Computed values

compound; theory; energy referenced to the starting point [eV]
Si: the Si(001) surface with 1 Cl and 2 Ge added, structure 2568c8; PBEsol; -0.41
HfO2: polar orthorhombic HfO2 with 4 C and 1 N added, and 3 O removed, in charge state +1, structure 471a10; PBEsol; -5.49